DFT results

formula & symmetry & theory & remark & total spin moment [μB per formula unit] \\
\hline
Na2LiFeF6 & Fm-3m & HSE06 & - & 0.00 \\
LaGe & Pnma & r2SCAN & the magnetic order is undecided & 0.00 \\
Eu2H3I & P-3m1 & M06-SX & - & 14.00 \\
Cs2CdIBr3 & P4/nmm & r2SCAN+rVV10 & - & 0.00 \\
Zr3VO8 & Pm-3m & LDA & another spin order may be lower & 1.00 \\
NaIrS2 & P-3m1 & PBE & - & 0.00 \\
NiO & R-3m & r2SCAN+SOC & - & 0.00 \\
TbS2 & P4/nmm & r2SCAN+rVV10 & 4f moments left out & 0.00 \\
ZrSi2O6 & C2/c & r2SCAN & - & 0.00 \\
Hf3Pd2Zn & P4mm & r2SCAN & - & 0.56 \\
Ag3ZrF7 & Cm & r2SCAN & - & 0.00 \\
LuBiB2O6 & P21/c & r2SCAN & - & 0.00 \\
IrRu2Co & P-6m2 & PBE & doubtful; another spin order may be lower & 1.23 \\
Mn7Ni2Al7 & P4/mmm & r2SCAN & the magnetic order is undecided & 2.20 \\
Lu3Zr7Pt6 & Amm2 & r2SCAN & - & 0.00 \\
TmPd6Bi & P4/mmm & r2SCAN & 4f moments left out & 0.00 \\
triclinic CuWO4 & P-1 & AM05 & not the ground state; doubtful: the run may have ended in a false, metastable or unconverged electronic or spin state & 0.00 \\
SmInTe2 & R-3m & HSE06 & another spin order may be lower & 5.83 \\
Fe3Co5Pt & Imm2 & PBEsol & another spin order may be lower & 15.94 \\
Li2(BF4)F & P-42m & PBE & - & 0.00 \\
Ti3MnPd2Al3 & P-62m & r2SCAN & - & 0.7 \\
Y3Pd6Zn2 & Im-3m & r2SCAN & - & 0.00 \\
BiBr3 & Immm & r2SCAN+D4 & - & 0.00 \\
Hf2MnGa & P4/mmm & r2SCAN & - & 0.00 \\
YPd4Al8 & I4/mmm & r2SCAN+rVV10 & - & 0.00 \\
ScAl7As & P4/nmm & r2SCAN & - & 0.00 \\
ZnNi3O4 & R-3m & PBE & - & 0.00 \\
PrNi5 & P6/mmm & revPBE+D3 & 4f moments left out & 1.46 \\
Rb2K2CuCdSnAs & Pmma & r2SCAN & - & 0.00 \\
CaVN2 & R-3m & PBEsol & the magnetic order is undecided & 0.00 \\
Rh8CoNi & P2/m & v2-sregTM & another spin order may be lower & 3.12 \\
Sc3VFe5 & R-3m & r2SCAN & - & 6.08 \\